Calculated properties

Q: What does PBEsol give for Sc2PC (R-3m, rhombohedral)?
A: The lowest optical phonon frequency at Γ (imaginary shown as negative) is 212.2 cm⁻¹.